{"formula": "Al2Ga2NAs3", "sg": "Cm", "xc": "PBEsol", "lowest q = 0 optical phonon frequency ν_opt (minus sign if imaginary) [cm-1]": 66.05}